Al1 Fe1 W10 in P3m1, no. 156 was studied in r2SCAN meta-GGA, where its calculated E_gap equals 0.00 eV.

Within r2SCAN meta-GGA, a self-trapped hole in Li2TaNbO6 in R3 is found to have an E_trap of 0.75 eV, a trap level above the valence band edge of 2.12 eV, a strain energy of the distorted lattice of 1.37 eV and a hopping energy barrier E_hop of 0.23 eV.

The (110) surface of silver tetrathioarsenate (Ag3AsS4) in Pmn2_1, no. 31 (Ag-terminated, with S beneath, from the bulk band edges) was studied in HSE06 hybrid DFT, where its surface electron affinity (EA) equals 4.51 eV.

Ga5 La4 Y1 in P4/mmm, no. 123 was studied in r2SCAN meta-GGA, where its Fermi-level density of states equals 0.45 per eV per atom.